DFT results

Cu2InBS4 (I-4, #82) by DFT-r2SCAN → volume of the conventional unit cell (Z = 2) 279.3 Å³
ordered NaMnP0.25As0.75 (P4mm, #99) by DFT-PBEsol → volume of the conventional unit cell (12 atoms) 222.4 Å³, volume per atom 18.54 Å³
Pr-Pt compound PrPt (Pnma, #62) by DFT-PBE → volume of the conventional unit cell (Z = 4) 199.8 Å³, volume per atom 24.97 Å³
NiAs-type aluminium phosphide (P63/mmc, #194) by DFT-r2SCAN → volume of the conventional unit cell (4 atoms) 64.20 Å³
Si2GeO6 (C2, #5) by DFT-PBE → volume of the conventional unit cell (18 atoms) 245.8 Å³
Gd-Zn-In compound GdZnIn (P63/mmc, #194) by DFT-r2SCAN → volume of the conventional unit cell 137.5 Å³, number of formula units Z 2
Au2Al3 (P-3m1) by DFT-r2SCAN → volume of the conventional unit cell (Z = 1) 88.15 Å³, volume per atom 17.63 Å³
Mg5S3Se2 (Immm) by PET-OMat-S (machine-learned potential) → volume of the conventional unit cell (20 atoms) 380.8 Å³
Co3Bi2S2 (cobalt bismuth sulfide) (C2/m, #12) by SevenNet-0 (machine-learned potential) → volume of the conventional unit cell (28 atoms) 556.6 Å³, volume per atom 19.88 Å³
sigma-Ta2Al by rev-vdW-DF2 → volume of the conventional unit cell (Z = 10) 507.6 Å³
Ba2BiCl (barium bismuth chloride) (R-3m, #166) by r²SCAN+rVV10 → volume of the conventional unit cell (hexagonal axes) 473.7 Å³, number of formula units Z 3
Mg3CdHgSeTe4 (Cm, #8) by PET-OMAD-S (machine-learned potential) → volume of the conventional unit cell 647.6 Å³, number of formula units Z 2, volume per atom 32.38 Å³
Ca-La-Ga compound Ca3LaGa2 (Pmc21, #26) by DFT-r2SCAN → volume of the conventional unit cell (12 atoms) 355.8 Å³
BaPdNiSi (barium palladium nickel silicide) (R3m, #160) by MACE-MPA-0 (machine-learned potential) → volume of the conventional unit cell (hexagonal axes) 262.6 Å³, number of atoms in the cell 12
Hf-Fe-Rh compound Hf3FeRh2 (P4/mmm, #123) by SevenNet-0 (machine-learned potential) (remark: doubtful: it relaxed to a cell whose proportions differ from the given one's by over 8%) → volume of the conventional unit cell (Z = 1) 100.5 Å³
NaCO2Cl (C2/m, #12) by DFT-r2SCAN → volume of the conventional unit cell (Z = 2) 184.1 Å³, volume per atom 18.41 Å³
MgAl2B6 (magnesium aluminum boride) (P6/mmm, #191) by DFT-r2SCAN → volume of the conventional unit cell (9 atoms) 78.19 Å³, volume per atom 8.687 Å³
Ti2AlO (titanium aluminum oxide) (P63/mmc, #194) by DFT-PBEsol → volume of the conventional unit cell 101.1 Å³, number of atoms in the cell 8
Al3GaNAs3 (Cm) by DFT-PBE → volume of the conventional unit cell 312.7 Å³, number of atoms in the cell 16
Ni3AgAl4 (Im-3m) by GAM → volume of the conventional unit cell (16 atoms) 211.5 Å³
La-Lu-Zn compound LaLuZn2 (P4/mmm, #123) by DFT-r2SCAN → volume of the conventional unit cell (4 atoms) 93.76 Å³
Ag6NbP5N12 (Pc, #7) by r²SCANh → volume of the conventional unit cell 557.3 Å³, number of formula units Z 2
HgMnO3 (P-1) by r²SCAN+U → volume of the conventional unit cell 119.8 Å³, number of formula units Z 2
Pt-Ir compound PtIr (Pmmn, #59) by PET-OMAD-S (machine-learned potential) → volume of the conventional unit cell (4 atoms) 58.08 Å³
MoGeSi (Cmmm) by DFT-HSE06 → volume of the conventional unit cell (Z = 4) 168.4 Å³
YB6 (Pm-3m) by r²SCAN+rVV10 → volume of the conventional unit cell 68.21 Å³, number of formula units Z 1
CsCl-type IrGa by DFT (LDA) → volume of the conventional unit cell (2 atoms) 26.94 Å³, volume per atom 13.47 Å³
FeSeS (P213) by DFT-r2SCAN → volume of the conventional unit cell 174.6 Å³, number of atoms in the cell 12, volume per atom 14.55 Å³
ordered Ga0.4Al0.6P0.8As0.2 (R3m, #160) by DFT-PBEsol → volume of the conventional unit cell (hexagonal axes) 624.1 Å³, number of atoms in the cell 30
half-Heusler yttrium platinum antimonide by DFT-PBEsol → volume of the conventional unit cell 277.7 Å³, number of formula units Z 4
Ba4NiBiO8 (barium nickel bismuth oxide) (Cmmm, #65) by SevenNet-0 (machine-learned potential) → volume of the conventional unit cell 480.5 Å³, number of formula units Z 2
ordered Hf0.5Zr0.5O2 (Pban, #50) by DFT-PBE → volume of the conventional unit cell (12 atoms) 135.3 Å³